Calculated properties

[r2SCAN+rVV10] thallium gold bromide (Tl5AuBr8) [I-4, no. 82]: calculated smallest direct gap including spin–orbit coupling (SOC) = 0.51 eV
[r2SCAN+rVV10] barium actinium sulfide (Ba2Ac2S5) [Cmce, no. 64]: calculated smallest direct gap including spin–orbit coupling (SOC) = 2.47 eV
[r2SCAN+rVV10] RbTlIBr [P4/mmm, no. 123]: calculated smallest direct gap including spin–orbit coupling (SOC) = 2.38 eV
[DFT (r2SCAN)] barium hafnium tin oxide (Ba2HfSnO6) [Fm-3m, no. 225]: calculated smallest direct gap including spin–orbit coupling (SOC) = 4.85 eV
[r2SCAN+rVV10] strontium aluminum antimonide (Sr3Al2Sb4) [C2/c, no. 15]: calculated smallest direct gap including spin–orbit coupling (SOC) = 0.91 eV
[DFT (r2SCAN)] YAcWO6 [P312]: calculated smallest direct gap including spin–orbit coupling (SOC) = 3.57 eV